Q: What does r2SCAN+rVV10 give for KAgReCl6 in P-31c?
A: The size of the spin moment per rhenium atom with spin-orbit interaction included is 1.77 Bohr magnetons.

Task: estimate the HSE06 with spin–orbit coupling result for conduction-band electrons in RbVO2(SeO4)·3H2O in P2_1.
Answer: Seebeck coefficient α for a doping density of 1e+18/cm³ at 300 K -733 uV/K, Seebeck coefficient α for a doping density of 1e+19/cm³ at 300 K -535 uV/K, Seebeck coefficient α for a doping density of 1e+20/cm³ at 300 K -337 uV/K and Seebeck coefficient α for a doping density of 1e+21/cm³ at 300 K -145 uV/K

Q: What does r2SCAN+U give for AgFeP2O7 in P2_1/c?
A: The ΔHf is -2.1 eV/atom.

Task: estimate the r2SCAN+rVV10 result for C9H9ClN4O in P-1.
Answer: energy above the convex hull 288 meV per atom, cohesive energy Ec 4.84 eV/atom and ρ_calc 1.63 g/cc

Task: estimate the DFT-r2SCAN result for the (001) face of MnFeAl4 in P4/mmm (top layer Al, then Mn).
Answer: work function 4.2 eV

Task: estimate the HSE06 with spin–orbit coupling result for conduction-band electrons in SiSeS in Ima2.
Answer: Seebeck coefficient α for a doping density of 1e+18/cm³ at 600 K -603 uV/K, Seebeck coefficient α for a doping density of 1e+19/cm³ at 600 K -406 uV/K, Seebeck coefficient α for a doping density of 1e+20/cm³ at 600 K -213 uV/K and Seebeck coefficient α for a doping density of 1e+21/cm³ at 600 K -69 uV/K

Q: What does DFT-r2SCAN give for Ni3In2Sn in P6/mmm?
A: The electrical resistivity at 300 K is 9 uOhm cm.

Q: What does PBEsol+DMFT at 600 K with a fixed double counting give for NiCu7 in Fm-3m?
A: The relative DMFT spectral weight of the magnetic ions at the poorer gap edge (taken as 0 for no gap or a gap set by a wide band) is 0.00 %.

Task: estimate the GLLB-SC result for Zn3STe2 in P3m1 (+1% uniaxial strain along [1-100]).
Answer: mh* (harmonic average over directions) 0.295 mₑ

Q: What does r2SCAN+rVV10 give for AuGaTe2 in P1?
A: The valence band DOS mass is 1.0 mₑ, the valence band effective density of states Nv at 300 K is 2.6e+19 per cm³ and the VB1–VB2 splitting is 0.54 eV.

Task: estimate the r2SCAN+U result for MgMnF5 in P-1.
Answer: phonon contribution to the Helmholtz free energy (T = 50 K) 56 meV per atom, phonon contribution to the Helmholtz free energy (T = 100 K) 54 meV per atom, phonon contribution to the Helmholtz free energy (T = 200 K) 44 meV per atom, phonon contribution to the Helmholtz free energy (T = 298 K) 24 meV per atom, phonon contribution to the Helmholtz free energy (T = 600 K) -72 meV per atom and phonon contribution to the Helmholtz free energy (T = 1000 K) -257 meV per atom

Q: What does DFT-HSE06 give for the random-alloy phase of B0.625Al0.375N in P6_3/mmc (remark: The cell didn't keep the structure that is given, since its atoms lie 0.38 Å (rms) from their sites, so its values are those of a distorted form)?
A: The computed Eg is 4.4 eV.

Q: What does r2SCAN+rVV10 shifted to the HSE06 gap give for RbCaBrCl2 in P4mm?
A: The refractive index perpendicular to the c axis at 589 nm is 1.67 and the refractive index n in the crystallographic c direction at λ = 589 nm is 1.68.

Q: What does DFT-HSE06 give for InAl3N4 in Amm2 (-1.6% uniaxial strain along [100])?
A: The computed min. direct gap is 3.120 eV.

Q: What does the Bethe-Salpeter equation (on r2SCAN's bands) give for Ho6WO12 in R-3?
A: The BSE binding energy of the lowest singlet exciton is 1.025 eV, the singlet–triplet energy gap ΔEST is 215.1 meV, the first bright exciton's oscillator strength in its most strongly absorbed polarisation is 0.5 per nm³, the total oscillator strength of the first bright excitonic transition is 0.18 per nm³, the offset above S1 of the lowest singlet exciton that is not optically dark is 281 meV and the energy of the first bright exciton relative to the lowest singlet exciton is 356 meV.

Q: What does DFT-r2SCAN give for Sr4PbTe4Se in Cm?
A: The cell volume per atom is 36 Å³/atom.